Calculations on Sn$_5$Ni$_6$Y$_3$ (Immm, orthorhombic) with r2SCAN meta-GGA yield a mean atomic volume of 18.2 Å^3/atom.